First-principles data

r2SCAN+rVV10 run on hafnium aluminum zirconium oxide glass (Hf0.7Al0.22Zr0.08O1.89) (remark: a learned potential made the glass; this method failed its lab check; its conductivities tend to be low) finished: Allen-Feldman thermal conductivity (100 K) = 0.375 W/(m K), Allen-Feldman thermal conductivity (150 K) = 0.533 W/(m K), Allen-Feldman thermal conductivity (200 K) = 0.659 W/(m K), Allen-Feldman thermal conductivity (250 K) = 0.752 W/(m K), Allen-Feldman thermal conductivity (400 K) = 0.908 W/(m K), Allen-Feldman thermal conductivity (500 K) = 0.957 W/(m K)